First-principles data

Crystal & Symmetry & Theory & Result \\
\hline
Ta2VWC2 & P3m1 & PBEsol & conventional cell volume 75.34 Å³; number of formula units Z 1; volume per atom 12.56 Å³ \\
monoclinic KTaMo$_2$O$_9$ & Cm & r²SCAN & conventional cell volume (26 atoms) 380.1 Å³ \\